P4S5 [P21/m] by r2SCAN+rVV10 with independent particles and HSE06's gap, at 589 nm → birefringence at 589 nm (if below the direct band gap) 0.268, n at 589 nm (for ħω < direct E_g) 2.64